Simulation summary

Compound & Symmetry & Case & Functional & Remark & Result \\
\hline
Ge1 In4 Sb2 Te1 & I$\bar{4}$2m & holes & r2SCAN+SOC & The undoped crystal's own electrons and holes change the coefficient by 10 μV/K or more up to 10¹⁹ per cm³ at 300 K, up to 10¹⁹ at 600 K and up to 10¹⁹ at 900 K, and the second set's often at heavier doping and lower temperature too. Those values, of which some even have their sign reversed, hang on the gap, and on giving electrons and holes the same relaxation time. r2SCAN usually makes a gap too narrow. HSE06 gives these bands a gap of 0.22 eV & absolute Seebeck coefficient S(T = 600 K) at doping level N = 1e+18 cm⁻³ -39 uV/K; absolute Seebeck coefficient S(T = 600 K) at doping level N = 1e+19 cm⁻³ 184 uV/K; absolute Seebeck coefficient S(T = 600 K) at doping level N = 1e+20 cm⁻³ 151 uV/K; absolute Seebeck coefficient S(T = 600 K) at doping level N = 1e+21 cm⁻³ 59 uV/K \\
Bi5 Cu1 S8 & C2 & holes & r2SCAN+SOC & The undoped crystal's own electrons and holes change the coefficient by 10 μV/K or more up to 10²⁰ per cm³ at 300 K, up to 10²⁰ at 600 K and up to 10²¹ at 900 K, and the second set's often at heavier doping and lower temperature too. Those values, of which some even have their sign reversed, hang on the overlap, and on giving electrons and holes the same relaxation time. r2SCAN can close a real gap. HSE06 gives these bands a gap of 0.32 eV & absolute Seebeck coefficient S(T = 600 K) at doping level N = 1e+18 cm⁻³ -20 uV/K; absolute Seebeck coefficient S(T = 600 K) at doping level N = 1e+19 cm⁻³ -10 uV/K; absolute Seebeck coefficient S(T = 600 K) at doping level N = 1e+20 cm⁻³ 79 uV/K; absolute Seebeck coefficient S(T = 600 K) at doping level N = 1e+21 cm⁻³ 72 uV/K \\
As2 Ge3 Te6 & R3m & electrons & HSE06+SOC & - & absolute Seebeck coefficient S(T = 600 K) at doping level N = 1e+18 cm⁻³ 39 uV/K; absolute Seebeck coefficient S(T = 600 K) at doping level N = 1e+19 cm⁻³ 37 uV/K \\
Cd1 Mo1 O6 Te1 & P$\bar{4}$2$_{1}$m & electrons & HSE06+SOC & - & absolute Seebeck coefficient S(T = 600 K) at doping level N = 1e+18 cm⁻³ -762 uV/K; absolute Seebeck coefficient S(T = 600 K) at doping level N = 1e+19 cm⁻³ -564 uV/K; absolute Seebeck coefficient S(T = 600 K) at doping level N = 1e+20 cm⁻³ -366 uV/K; absolute Seebeck coefficient S(T = 600 K) at doping level N = 1e+21 cm⁻³ -170 uV/K \\
S1 Se1 W1 & P$\bar{3}$m1 & electrons & r2SCAN+SOC & The undoped crystal's own electrons and holes change the coefficient by 10 μV/K or more up to 10¹⁹ per cm³ at 900 K, and the second set's often at heavier doping and lower temperature too. Those values hang on the gap, and on giving electrons and holes the same relaxation time. r2SCAN usually makes a gap too narrow. HSE06 gives these bands a gap of 0.96 eV & absolute Seebeck coefficient S(T = 600 K) at doping level N = 1e+18 cm⁻³ -563 uV/K; absolute Seebeck coefficient S(T = 600 K) at doping level N = 1e+19 cm⁻³ -372 uV/K; absolute Seebeck coefficient S(T = 600 K) at doping level N = 1e+20 cm⁻³ -178 uV/K; absolute Seebeck coefficient S(T = 600 K) at doping level N = 1e+21 cm⁻³ -68 uV/K \\
Mg1 Sn1 Sr1 & Pnma & electrons & r2SCAN+SOC & The undoped crystal's own electrons and holes change the coefficient by 10 μV/K or more up to 10²⁰ per cm³ at 300 K, up to 10²⁰ at 600 K and up to 10²⁰ at 900 K, and the second set's often at heavier doping and lower temperature too. Those values hang on the overlap, and on giving electrons and holes the same relaxation time. r2SCAN can close a real gap. HSE06 gives these bands no gap & absolute Seebeck coefficient S(T = 600 K) at doping level N = 1e+18 cm⁻³ -47 uV/K; absolute Seebeck coefficient S(T = 600 K) at doping level N = 1e+19 cm⁻³ -62 uV/K; absolute Seebeck coefficient S(T = 600 K) at doping level N = 1e+20 cm⁻³ -142 uV/K; absolute Seebeck coefficient S(T = 600 K) at doping level N = 1e+21 cm⁻³ -80 uV/K \\
Au2 K2 S4 Sn1 & P$\bar{1}$ & holes & r2SCAN+SOC & - & absolute Seebeck coefficient S(T = 600 K) at doping level N = 1e+18 cm⁻³ 622 uV/K; absolute Seebeck coefficient S(T = 600 K) at doping level N = 1e+19 cm⁻³ 424 uV/K; absolute Seebeck coefficient S(T = 600 K) at doping level N = 1e+20 cm⁻³ 231 uV/K; absolute Seebeck coefficient S(T = 600 K) at doping level N = 1e+21 cm⁻³ 65 uV/K \\
Fe1 Se2 & Pa$\bar{3}$ & holes & HSE06+SOC & - & absolute Seebeck coefficient S(T = 600 K) at doping level N = 1e+18 cm⁻³ 793 uV/K; absolute Seebeck coefficient S(T = 600 K) at doping level N = 1e+19 cm⁻³ 595 uV/K; absolute Seebeck coefficient S(T = 600 K) at doping level N = 1e+20 cm⁻³ 398 uV/K; absolute Seebeck coefficient S(T = 600 K) at doping level N = 1e+21 cm⁻³ 213 uV/K \\
La3 O12 Sc4 Y1 & Pm & electrons & HSE06+SOC & - & absolute Seebeck coefficient S(T = 600 K) at doping level N = 1e+18 cm⁻³ -665 uV/K; absolute Seebeck coefficient S(T = 600 K) at doping level N = 1e+19 cm⁻³ -467 uV/K; absolute Seebeck coefficient S(T = 600 K) at doping level N = 1e+20 cm⁻³ -273 uV/K; absolute Seebeck coefficient S(T = 600 K) at doping level N = 1e+21 cm⁻³ -112 uV/K \\
CaMgGe & P-62m & electrons & r2SCAN+SOC & The undoped crystal's own electrons and holes change the coefficient by 10 μV/K or more up to 10¹⁸ per cm³ at 300 K, up to 10¹⁹ at 600 K and up to 10¹⁹ at 900 K, and the second set's often at heavier doping and lower temperature too. Those values hang on the gap, and on giving electrons and holes the same relaxation time. r2SCAN usually makes a gap too narrow. HSE06 gives these bands a gap of 0.24 eV & absolute Seebeck coefficient S(T = 600 K) at doping level N = 1e+18 cm⁻³ -81 uV/K; absolute Seebeck coefficient S(T = 600 K) at doping level N = 1e+19 cm⁻³ -175 uV/K; absolute Seebeck coefficient S(T = 600 K) at doping level N = 1e+20 cm⁻³ -143 uV/K; absolute Seebeck coefficient S(T = 600 K) at doping level N = 1e+21 cm⁻³ -93 uV/K \\
2H-MoSe2 & P63/mmc & holes & r2SCAN+SOC & The undoped crystal's own electrons and holes change the coefficient by 10 μV/K or more up to 10¹⁸ per cm³ at 900 K, and the second set's often at heavier doping and lower temperature too. Those values hang on the gap, and on giving electrons and holes the same relaxation time. r2SCAN usually makes a gap too narrow. HSE06 gives these bands a gap of 1.37 eV & absolute Seebeck coefficient S(T = 600 K) at doping level N = 1e+18 cm⁻³ 579 uV/K; absolute Seebeck coefficient S(T = 600 K) at doping level N = 1e+19 cm⁻³ 382 uV/K; absolute Seebeck coefficient S(T = 600 K) at doping level N = 1e+20 cm⁻³ 197 uV/K; absolute Seebeck coefficient S(T = 600 K) at doping level N = 1e+21 cm⁻³ 83 uV/K \\
FeSi-type RuSi & P2$_{1}$3 & electrons & r2SCAN+SOC & The undoped crystal's own electrons and holes change the coefficient by 10 μV/K or more up to 10¹⁹ per cm³ at 300 K, up to 10²¹ at 600 K and up to 10²¹ at 900 K, and the second set's often at heavier doping and lower temperature too. Those values hang on the gap, and on giving electrons and holes the same relaxation time. HSE06 gives these bands a gap of 0.64 eV & absolute Seebeck coefficient S(T = 600 K) at doping level N = 1e+18 cm⁻³ -69 uV/K; absolute Seebeck coefficient S(T = 600 K) at doping level N = 1e+19 cm⁻³ -77 uV/K; absolute Seebeck coefficient S(T = 600 K) at doping level N = 1e+20 cm⁻³ -152 uV/K; absolute Seebeck coefficient S(T = 600 K) at doping level N = 1e+21 cm⁻³ -227 uV/K \\
Cd1 Cs1 Se3 Y1 & Cmcm & electrons & HSE06+SOC & - & absolute Seebeck coefficient S(T = 600 K) at doping level N = 1e+18 cm⁻³ -575 uV/K; absolute Seebeck coefficient S(T = 600 K) at doping level N = 1e+19 cm⁻³ -378 uV/K; absolute Seebeck coefficient S(T = 600 K) at doping level N = 1e+20 cm⁻³ -195 uV/K; absolute Seebeck coefficient S(T = 600 K) at doping level N = 1e+21 cm⁻³ -80 uV/K \\
Te5 Zr1 & Cmcm & holes & HSE06+SOC & - & absolute Seebeck coefficient S(T = 600 K) at doping level N = 1e+18 cm⁻³ -71 uV/K; absolute Seebeck coefficient S(T = 600 K) at doping level N = 1e+20 cm⁻³ 142 uV/K \\
Ce1 Li2 N2 & P$\bar{3}$m1 & electrons & r2SCAN+SOC & The undoped crystal's own electrons and holes change the coefficient by 10 μV/K or more up to 10¹⁹ per cm³ at 900 K, and the second set's often at heavier doping and lower temperature too. Those values hang on the gap, and on giving electrons and holes the same relaxation time. r2SCAN usually makes a gap too narrow. HSE06 gives these bands a gap of 2.68 eV; The electrons are so heavy that they may hop rather than move in bands, which the calculation assumes & absolute Seebeck coefficient S(T = 600 K) at doping level N = 1e+18 cm⁻³ -867 uV/K; absolute Seebeck coefficient S(T = 600 K) at doping level N = 1e+19 cm⁻³ -669 uV/K; absolute Seebeck coefficient S(T = 600 K) at doping level N = 1e+20 cm⁻³ -470 uV/K; absolute Seebeck coefficient S(T = 600 K) at doping level N = 1e+21 cm⁻³ -271 uV/K \\
Ba2SrTe3 & P-3m1 & electrons & r2SCAN+SOC & - & absolute Seebeck coefficient S(T = 600 K) at doping level N = 1e+18 cm⁻³ -578 uV/K; absolute Seebeck coefficient S(T = 600 K) at doping level N = 1e+19 cm⁻³ -381 uV/K; absolute Seebeck coefficient S(T = 600 K) at doping level N = 1e+20 cm⁻³ -192 uV/K; absolute Seebeck coefficient S(T = 600 K) at doping level N = 1e+21 cm⁻³ -55 uV/K \\
Ba3 O5 Sc2 Se1 & P4/mmm & electrons & HSE06+SOC & - & absolute Seebeck coefficient S(T = 600 K) at doping level N = 1e+18 cm⁻³ -541 uV/K; absolute Seebeck coefficient S(T = 600 K) at doping level N = 1e+19 cm⁻³ -346 uV/K; absolute Seebeck coefficient S(T = 600 K) at doping level N = 1e+20 cm⁻³ -172 uV/K; absolute Seebeck coefficient S(T = 600 K) at doping level N = 1e+21 cm⁻³ -61 uV/K \\
Cs3AuGe4 & Pmmn & electrons & HSE06+SOC & - & absolute Seebeck coefficient S(T = 600 K) at doping level N = 1e+18 cm⁻³ -588 uV/K; absolute Seebeck coefficient S(T = 600 K) at doping level N = 1e+19 cm⁻³ -391 uV/K; absolute Seebeck coefficient S(T = 600 K) at doping level N = 1e+20 cm⁻³ -200 uV/K; absolute Seebeck coefficient S(T = 600 K) at doping level N = 1e+21 cm⁻³ -58 uV/K \\
CuAlSnSe4 & I-4 & holes & r2SCAN+SOC & The undoped crystal's own electrons and holes change the coefficient by 10 μV/K or more up to 10¹⁸ per cm³ at 900 K, and the second set's often at heavier doping and lower temperature too. Those values hang on the gap, and on giving electrons and holes the same relaxation time. r2SCAN usually makes a gap too narrow. HSE06 gives these bands a gap of 1.52 eV & absolute Seebeck coefficient S(T = 600 K) at doping level N = 1e+18 cm⁻³ 701 uV/K; absolute Seebeck coefficient S(T = 600 K) at doping level N = 1e+19 cm⁻³ 504 uV/K; absolute Seebeck coefficient S(T = 600 K) at doping level N = 1e+20 cm⁻³ 314 uV/K; absolute Seebeck coefficient S(T = 600 K) at doping level N = 1e+21 cm⁻³ 154 uV/K \\
orthorhombic perovskite KCdF$_{3}$ & - & holes & HSE06+SOC & - & absolute Seebeck coefficient S(T = 600 K) at doping level N = 1e+18 cm⁻³ 770 uV/K; absolute Seebeck coefficient S(T = 600 K) at doping level N = 1e+19 cm⁻³ 571 uV/K; absolute Seebeck coefficient S(T = 600 K) at doping level N = 1e+20 cm⁻³ 373 uV/K; absolute Seebeck coefficient S(T = 600 K) at doping level N = 1e+21 cm⁻³ 174 uV/K \\
bismuthinite (Bi2S3) & Pnma & holes & r2SCAN+SOC & The undoped crystal's own electrons and holes change the coefficient by 10 μV/K or more up to 10¹⁸ per cm³ at 900 K, and the second set's often at heavier doping and lower temperature too. Those values hang on the gap, and on giving electrons and holes the same relaxation time. r2SCAN usually makes a gap too narrow & absolute Seebeck coefficient S(T = 600 K) at doping level N = 1e+18 cm⁻³ 692 uV/K; absolute Seebeck coefficient S(T = 600 K) at doping level N = 1e+19 cm⁻³ 494 uV/K; absolute Seebeck coefficient S(T = 600 K) at doping level N = 1e+20 cm⁻³ 299 uV/K; absolute Seebeck coefficient S(T = 600 K) at doping level N = 1e+21 cm⁻³ 138 uV/K \\
Ba2ZnTeO6 & R-3m & electrons & HSE06+SOC & - & absolute Seebeck coefficient S(T = 600 K) at doping level N = 1e+18 cm⁻³ -469 uV/K; absolute Seebeck coefficient S(T = 600 K) at doping level N = 1e+19 cm⁻³ -274 uV/K; absolute Seebeck coefficient S(T = 600 K) at doping level N = 1e+20 cm⁻³ -111 uV/K \\
F1 H1 O1 Zn1 & Pnma & holes & r2SCAN+SOC & - & absolute Seebeck coefficient S(T = 600 K) at doping level N = 1e+18 cm⁻³ 736 uV/K; absolute Seebeck coefficient S(T = 600 K) at doping level N = 1e+19 cm⁻³ 538 uV/K; absolute Seebeck coefficient S(T = 600 K) at doping level N = 1e+20 cm⁻³ 341 uV/K; absolute Seebeck coefficient S(T = 600 K) at doping level N = 1e+21 cm⁻³ 151 uV/K \\
Ag1 F5 Mg2 & Cmcm & holes & r2SCAN+SOC & - & absolute Seebeck coefficient S(T = 600 K) at doping level N = 1e+18 cm⁻³ 804 uV/K; absolute Seebeck coefficient S(T = 600 K) at doping level N = 1e+19 cm⁻³ 606 uV/K; absolute Seebeck coefficient S(T = 600 K) at doping level N = 1e+20 cm⁻³ 407 uV/K; absolute Seebeck coefficient S(T = 600 K) at doping level N = 1e+21 cm⁻³ 208 uV/K \\
CdPtF6 & R-3 & holes & r2SCAN+SOC & The holes are so heavy that they may hop rather than move in bands, which the calculation assumes & absolute Seebeck coefficient S(T = 600 K) at doping level N = 1e+18 cm⁻³ 843 uV/K; absolute Seebeck coefficient S(T = 600 K) at doping level N = 1e+19 cm⁻³ 644 uV/K; absolute Seebeck coefficient S(T = 600 K) at doping level N = 1e+20 cm⁻³ 446 uV/K; absolute Seebeck coefficient S(T = 600 K) at doping level N = 1e+21 cm⁻³ 244 uV/K \\
Al4 C2 S1 Se1 & I$\bar{4}$ & electrons & r2SCAN+SOC & - & absolute Seebeck coefficient S(T = 600 K) at doping level N = 1e+18 cm⁻³ -453 uV/K; absolute Seebeck coefficient S(T = 600 K) at doping level N = 1e+19 cm⁻³ -261 uV/K; absolute Seebeck coefficient S(T = 600 K) at doping level N = 1e+20 cm⁻³ -114 uV/K \\
hexagonal-diamond Ge & P63/mmc & electrons & HSE06+SOC & - & absolute Seebeck coefficient S(T = 600 K) at doping level N = 1e+18 cm⁻³ -332 uV/K; absolute Seebeck coefficient S(T = 600 K) at doping level N = 1e+19 cm⁻³ -212 uV/K; absolute Seebeck coefficient S(T = 600 K) at doping level N = 1e+20 cm⁻³ -153 uV/K; absolute Seebeck coefficient S(T = 600 K) at doping level N = 1e+21 cm⁻³ -79 uV/K \\
I2 O8 Rb1 V1 & P$\bar{1}$ & electrons & HSE06+SOC & The electrons are so heavy that they may hop rather than move in bands, which the calculation assumes & absolute Seebeck coefficient S(T = 600 K) at doping level N = 1e+18 cm⁻³ -759 uV/K; absolute Seebeck coefficient S(T = 600 K) at doping level N = 1e+19 cm⁻³ -561 uV/K; absolute Seebeck coefficient S(T = 600 K) at doping level N = 1e+20 cm⁻³ -362 uV/K; absolute Seebeck coefficient S(T = 600 K) at doping level N = 1e+21 cm⁻³ -162 uV/K \\
Ba1 F1 S1 & C2/m & electrons & HSE06+SOC & - & absolute Seebeck coefficient S(T = 600 K) at doping level N = 1e+18 cm⁻³ -748 uV/K; absolute Seebeck coefficient S(T = 600 K) at doping level N = 1e+19 cm⁻³ -549 uV/K; absolute Seebeck coefficient S(T = 600 K) at doping level N = 1e+20 cm⁻³ -353 uV/K; absolute Seebeck coefficient S(T = 600 K) at doping level N = 1e+21 cm⁻³ -167 uV/K \\
Cd1 S1 & R3m & holes & HSE06+SOC & - & absolute Seebeck coefficient S(T = 600 K) at doping level N = 1e+18 cm⁻³ 666 uV/K; absolute Seebeck coefficient S(T = 600 K) at doping level N = 1e+19 cm⁻³ 469 uV/K; absolute Seebeck coefficient S(T = 600 K) at doping level N = 1e+20 cm⁻³ 276 uV/K; absolute Seebeck coefficient S(T = 600 K) at doping level N = 1e+21 cm⁻³ 114 uV/K \\
MgZn3S4 & P-43m & electrons & HSE06+SOC & - & absolute Seebeck coefficient S(T = 600 K) at doping level N = 1e+18 cm⁻³ -388 uV/K; absolute Seebeck coefficient S(T = 600 K) at doping level N = 1e+19 cm⁻³ -200 uV/K; absolute Seebeck coefficient S(T = 600 K) at doping level N = 1e+20 cm⁻³ -64 uV/K \\
Cd4TeSe3 & P-43m & electrons & r2SCAN+SOC & - & absolute Seebeck coefficient S(T = 600 K) at doping level N = 1e+18 cm⁻³ -288 uV/K; absolute Seebeck coefficient S(T = 600 K) at doping level N = 1e+19 cm⁻³ -123 uV/K \\